Reported measurements

composition & method & heat capacity [k_B per atom] \\
\hline
I (mean over the temperature range, 282 to 371 K) & experiment & 3.5 \\
I (293 K) & experiment & 3.4 \\